DFT results

PET-MAD-S 1.6 (machine-learned potential) gives Cs2AuSbCl6 [P4/mmm] a cell volume (Z = 1) of 319.6 Å³.